compound; symmetry; system; method; remark; result
strontium iridium tin germanide (SrIrSn₂Ge); I4mm, tetragonal; -; DFT-r2SCAN; -; N(EF) with SOC 0.39 per eV per atom
Ca₃SbP; Pmma, orthorhombic; -; DFT-HSE06; -; calculated band gap 0.11 eV
zincblende Ge₀.₅Si₀.₅; -; Sn-on-Ge substitution (Sn(Ge)), in the growth that favours it most; r2SCAN with HSE06 band edges; -; formation energy with the Fermi level at midgap 0.59 eV
K2NaScO3; Cmme; -; DFT-r2SCAN; -; energy offset between the first and second valence bands 0.00 eV
gold/aluminum phosphide (001) interface; -; -; DFT-r2SCAN; -; interfacial energy per unit area (γ_int) 0.507 J/m2
sodium lutetium sulfide (NaLuS₂); R3̄m, rhombohedral; Lu self-interstitial (Luᵢ); DFT-HSE06; further charges may be stable; "trap level Et − Ev (+2/+1) 2.78 eV; trap depth Ec − Et (+2/+1) 0.50 eV"
KGeH3; P21/m; Al on Ge's site; r2SCAN with HSE06 band edges; -; "N_unpaired (q = +1) 0.00; N_unpaired (q = 0) 1; N_unpaired (q = -1) 0.00"
Zr6N; P-31m; -; DFT-r2SCAN; -; "Vzz(Zr) -8.42 ×10²¹ V/m²; Zr-site field-gradient asymmetry parameter 0.56; absolute value of eQV_zz/h at the zirconium nucleus 35.8 MHz; frequency of the uppermost Zr NQR line 10.2 MHz; Vzz(N) -0.35 ×10²¹ V/m²; N-site field-gradient asymmetry parameter 0.00"
Cr2TiSe6; C2/m; -; r2SCAN+rVV10; -; "elastic constant C11 46.7 GPa; elastic constant C12 23.2 GPa; elastic constant C13 40.6 GPa; elastic constant C22 95.4 GPa; elastic constant C23 26.2 GPa; elastic constant C33 59.4 GPa"
intermetallic MoPd₄; R3̄m, rhombohedral; -0.75% biaxial strain in the (0001) plane; rSCAN; -; D(E) averaged from about 0.2 eV below to about 0.2 eV above EF 1.254 states/eV per atom
Ag2HgGeS4; Pc; Hg on Ge's site, in the growth that favours it most; r2SCAN with HSE06 band edges; -; "ΔEf(q = +2) with the Fermi energy at the VBM 2.05 eV; ΔEf(q = +1) with the Fermi energy at the VBM 1.72 eV; ΔEf(q = 0) with the Fermi energy at the VBM 1.64 eV; ΔEf(q = -1) with the Fermi energy at the VBM 2.95 eV; ΔEf(q = -2) with the Fermi energy at the VBM 3.47 eV"
YRuPO; P4/nmm, tetragonal; -; DFT (LDA); -; D(E) averaged from about 0.2 eV below to about 0.2 eV above EF 0.325 states/eV per atom
Ba2AuIn3; Cm; -; DFT-r2SCAN; -; formation enthalpy -0.66 eV/atom
C15 HfW₂; -; -; PET-OMat-S (machine-learned potential); without LO-TO splitting; highest Γ-point phonon frequency 268 cm⁻¹
Ca₄NPTe; Cmcm, orthorhombic; -; PET-OMat-S (machine-learned potential); -; "G_VRH 33.51 GPa; Hill-averaged Young's modulus 82.64 GPa; νH 0.233; polycrystalline longitudinal elastic wave velocity vl 5.462 km/s; S-wave velocity of the polycrystalline material 3.223 km/s; elastic-constant Debye temperature TD 366.2 K"
RbV5Se8; C2/m; -; DFT-r2SCAN; -; "distance between the nearest vanadium and selenium atoms 2.45 Å; distance between the nearest rubidium and selenium atoms 3.57 Å"
barium lithium gold arsenide (Ba₂LiAuAs₂); P6̄m2, hexagonal; -2% biaxial strain in the (10-10) plane; DFT-r2SCAN; without LO-TO splitting; highest Γ-point phonon frequency 365 cm⁻¹
tumchaite (Na₂ZrSi₄O₁₁·2H₂O); -; -; DFT-r2SCAN; -; "mean atoms-in-molecules (AIM) basin volume for Na 8.6 Å3; mean atoms-in-molecules (AIM) basin volume for Zr 9.9 Å3; mean atoms-in-molecules (AIM) basin volume for H 2.0 Å3; mean atoms-in-molecules (AIM) basin volume for Si 2.8 Å3; mean atoms-in-molecules (AIM) basin volume for O 17.4 Å3"
Cr2C; R-3m; P substituting for C, 25% P; DFT-PBEsol; -; D(E) averaged from about 0.4 eV below to about 0.4 eV above EF 0.838 states/eV per atom
lutetium copper oxide (LuCuO₂); R3̄m, rhombohedral; (112̄0)-oriented surface, 5.1 Å film; DFT-HSE06; -; surface ionization potential 4.61 eV
beryllium silver titanium oxide (BeAg₂TiO₄); I4̄2m, tetragonal; -; DFT-PBEsol; without LO-TO splitting; highest Γ-point phonon frequency 718 cm⁻¹
amorphous O₀.₄₅₄₅Hf₀.₁₈₁₈Si₀.₁₈₁₈N₀.₁₈₁₈; -; Cl-on-O substitution (Cl(O)), mean over sites; DFT-HSE06; "this method failed its lab check in oxides; a learned potential made the glass; only 2 of 6 sites gave a value"; effective U for charge state 0 -1.10 eV
intermetallic AuAg₅Zn₆; C2/m, monoclinic; (100)-oriented surface, 13.5 Å film; DFT-r2SCAN; -; surface energy 0.94 J/m2
beryllium zinc selenide (BeZnSe₂); Cm, monoclinic; neutral Cu interstitial (Cuᵢ), 32-atom cell, from the pure elements; DFT-HSE06; doubtful: it includes the strain energy of another functional's geometry; formation enthalpy 3.26 eV